Computed values

| Compound | Space group | Functional | Remark | Total spin moment [μB per formula unit] |
|---|---|---|---|---|
| Ni2Pd intermetallic | Immm | r2SCAN meta-GGA | - | 1.94 |
| L21 AlVNi2 | - | GGA-PBEsol | - | 0.00 |
| Zr3Os4Ga8 intermetallic | Fm-3m | r2SCAN meta-GGA | - | 0.00 |
| Zn14I2O21 | P-3 | r2SCAN meta-GGA | - | 0.00 |
| Al2NaKTe2S2 | P-1 | r²SCAN+rVV10 | - | 0.00 |
| HfMnP (hafnium manganese phosphide) | Pnma | r2SCAN meta-GGA | - | 2.06 |
| Bi3Te2S2 | C2/m | r2SCAN meta-GGA | - | 0.00 |
| ScHf2Pb2N2 (scandium hafnium lead nitride) | P2/m | r2SCAN meta-GGA | - | 0.00 |
| ReB4 (rhenium boride) | P63/mmc | GGA-PBE | - | 0.00 |
| Rb3TaTe3Se | R3m | r²SCAN+rVV10 | - | 0.00 |
| TiNbB4 (titanium niobium boride) | Pmmm | r2SCAN meta-GGA | - | 0.00 |
| CaZrSb | P4/nmm | r2SCAN meta-GGA | - | 0.00 |
| Ba3SnS5 | P4/ncc | r2SCAN meta-GGA | - | 0.00 |
| Sr2Yb7As6 (strontium ytterbium arsenide) | R-3 | GGA-PBE | - | 0.00 |
| RhCo4 intermetallic | I4/m | HSE03 | - | 8.84 |
| HgSiSe3 | I-42d | r²SCAN+rVV10 | - | 0.00 |
| Li8NbO6 (lithium niobium oxide) | P-1 | r2SCAN meta-GGA | - | 0.00 |
| Rb2KAuSe2 (rubidium potassium gold selenide) | R3m | r²SCAN+rVV10 | - | 0.00 |
| AgRh5S8 (silver rhodium sulfide) | F-43m | r2SCAN meta-GGA | - | 2.00 |
| TiHgTeO6 | P312 | r2SCAN meta-GGA | - | 0.00 |
| Rb2FeNpO6 (rubidium iron neptunium oxide) | Fm-3m | r²SCAN+U | - | 0.00 |
| V2Sn3Se10 (vanadium tin selenide) | P-3m1 | HLE17 | another spin order may be lower | 2.02 |
| Nb5C4H | I4/m | r2SCAN meta-GGA | - | 0.00 |
| Ti3Ag3Au | Amm2 | r2SCAN meta-GGA | another spin order may be lower | 0.66 |
| Mo3Al8 intermetallic | C2/m | r2SCAN meta-GGA | - | 0.00 |
| ScB2C | R-3m | r2SCAN meta-GGA | - | 0.00 |
| Ba4In6O13 (barium indium oxide) | Iba2 | HSEsol | - | 0.00 |
| tetragonal BaTiO3 | P4mm | HSE06 hybrid DFT | - | 0.00 |
| Mg5TeSe3S | R-3m | r2SCAN meta-GGA | - | 0.00 |
| Zn2Al3CrO8 (zinc aluminum chromium oxide) | R-3m | r²SCAN+U | - | 0.00 |
| Sr5Sb2O2 | Pbam | r²SCAN+rVV10 | - | 0.00 |
| NpSb3S6 | P21/m | r²SCAN+rVV10 | - | 0.00 |